{"compound": "SnGeSiO6", "space_group": "Cc", "method": "r2SCAN", "unit cell volume [Å³]": 456.2, "number of formula units Z": 4}
{"compound": "K2CdIn2Bi4", "space_group": "Cmce", "method": "r2SCAN+rVV10", "volume of the conventional unit cell (36 atoms) [Å³]": 1135}
{"compound": "AlCa3N3", "space_group": "P2_1/c", "method": "r2SCAN", "conventional cell volume [Å³]": 407.1, "number of atoms in the cell": 28, "volume per atom [Å³]": 14.54}
{"compound": "Zr2WPdSi4", "space_group": "Pm", "method": "r2SCAN", "conventional cell volume (Z = 1) [Å³]": 127.5, "volume per atom [Å³]": 15.94}